Task: estimate the r2SCAN meta-GGA result for AcReH₉ [P6₃/mmc].
Answer: Ac 6d partial density of states at the Fermi level per eV per Ac atom 0.48, Ac 5f partial density of states at the Fermi level per eV per Ac atom 0.12, Re 5d partial density of states at the Fermi level per eV per Re atom 0.63 and H 1s partial density of states at the Fermi level per eV per H atom 0.021

Q: What does HSE06 hybrid DFT give for LaGaSe2 [Pmn21] (remark: without LO-TO splitting)?
A: The highest optical phonon frequency at Γ is 236 1/cm.

Q: What does r2SCAN meta-GGA give for Hf₂RhGa₂ [C2/m]?
A: The volume-normalised absorption cross-section of a small spherical particle in water over 400–700 nm is 18 μm²/μm³ and the volume-normalised absorption cross-section of a small spherical particle in water over 700–1350 nm is 4.7 μm²/μm³.

Task: estimate the r2SCAN meta-GGA result for MgCuAu₆ [P4/mmm].
Answer: V_zz at the Mg nucleus 0.03 ×10²¹ V/m²

Q: What does r2SCAN + spin-orbit coupling give for NaYSiS₄ [P2₁]?
A: The valence-band spin splitting Δ_v is 2 meV and the SOC-induced conduction-band spin splitting is 0.00 meV.

Task: estimate the r2SCAN+rVV10 with HSE06 band edges result for a Mg_{Al} center in Al₂SiTe [I-42d] (remark: further charges may be stable).
Answer: no. of unpaired electrons for defect charge 0 1 and no. of unpaired electrons for defect charge -1 0.00

Task: estimate the r2SCAN meta-GGA result for a (001)-oriented surface of Cu₂HgSnTe₃S [Cm] (remark: on the first side of (001), next to Cu and S).
Answer: r2SCAN activation energy for H₂ dissociation from the gas phase 1.483 eV, energy of dissociatively adsorbed H₂ with adjacent fragments, using the r²SCAN functional 1.26 eV and H₂ dissociation TS energy (r2SCAN) 1.48 eV

Task: estimate the HSE06 hybrid DFT result for Ga₄(OH)₈Cl₃F [P1].
Answer: calculated band gap E_g 5.1 eV

Task: estimate the HSE06 hybrid DFT result for ordered Hf₀.₈₇₅Ti₀.₁₂₅O₂ [P1].
Answer: lattice thermal conductivity along the a axis at room temperature from the Boltzmann transport equation with HSE06 3.73 W/(m·K), b-axis lattice thermal conductivity at room temperature (HSE06, phonon BTE) 3.69 W/(m·K), c-axis κ_l at room temperature obtained by solving the BTE at the HSE06 level 3.32 W/(m·K), Λ_50 at room temperature (phonon BTE, HSE06) 24.3 nm, average isotopically pure lattice thermal conductivity at room temperature (BTE, HSE06) 3.52 W/(m·K) and 4ph share of the total scattering rate of heat-carrying phonons at room temperature (HSE06 phonon BTE) 7.0 %

Task: estimate the r2SCAN+rVV10 with HSE06 band edges result for a Cl_{S} center in 1T-platinum(IV) sulfide.
Answer: zero-phonon line for hole capture in charge state 0 0.68 eV, relaxation energy for hole capture in charge state 0 0.26 eV, avg. phonon energy (h⁺ capture at q = 0) 25 meV, lower bound on the HR factor for hole capture at charge 0 10.2, ΔE_b (classical, nonradiative hole capture, q = 0) 0.18 eV and emission peak energy for radiative hole capture in charge state 0 0.43 eV

Q: What does r2SCAN and HSE06 give for AgCuF₆ [P312]?
A: The high-frequency dielectric constant ε_∞ is 5.32, the lattice contribution to the static dielectric constant is 2.55, the real part of the refractive index is 2.31, the birefringence is 0.265, the below-gap reflectance is 0.156 and the electronic polarizability volume is 13.4 Å³ per formula unit.

Task: estimate the HSE06 hybrid DFT result for the (010) surface of AgHg2BS4 [Pmn21] (ending in S over Ag, from the bulk band edges).
Answer: surface ionization energy 6.7 eV

Task: estimate the r2SCAN meta-GGA result for Nb₃AlC₂ [P6₃/mmc].
Answer: density 6.79 g/cm3, formation energy with respect to competing phases -1 meV/atom, energy of cohesion 6.99 eV atom⁻¹ and electronic DOS g(E_F) 0.24 per eV per atom

Q: What does r2SCAN meta-GGA give for La₂PtAg [P2₁/m]?
A: The volume-normalised absorption cross-section of a small spherical particle in water over 400–700 nm is 26 μm²/μm³ and the volume-normalised absorption cross-section of a small spherical particle in water over 700–1350 nm is 6.9 μm²/μm³.

Task: estimate the DFT-LDA result for the (10-10) surface of Y3AsS2 [P-3m1] (6.8 Å film).
Answer: DOS within ~0.2 eV of E_F 0.540 states/eV per atom

Q: What does PBEsol+DMFT give for PdCo₂Pt₅Ni₂ [P2/m] (-1% strain applied along the [100] axis)?
A: The largest lasting magnetic moment of any d shell in the paramagnetic regime is 1.414 μB, the maximum short-time (τ = 0) d-shell moment is 1.852 μB and the quasiparticle mass renormalisation is 2.420.